compound	space group	method	result
chalcopyrite MgGeSb₂	-	r2SCAN+rVV10	calculated aV (lowest direct gap) -5.13 eV; bulk modulus under hydrostatic loading 46.3 GPa
MnPd3O8	R-3m	r2SCAN meta-GGA	calculated aV (lowest direct gap) -2.21 eV; normalized volume derivative of the magnetic moment, (V/M)(dM/dV) 0.26; bulk modulus under hydrostatic loading 96.1 GPa
defect chalcopyrite Al₂HgTe₄	-	r2SCAN+rVV10	calculated aV (lowest direct gap) -1.70 eV; bulk modulus under hydrostatic loading 33.6 GPa